Computed values

K₃Np₃HfS₈ (R3̄m), 237Np Mössbauer spectrum by r2SCAN+rVV10 -> δ(Np) relative to NpAl₂ 21 mm/s
AcNpTiO6 (P312), 237Np Mössbauer spectrum by r2SCAN -> δ(Np) relative to NpAl₂ -38 mm/s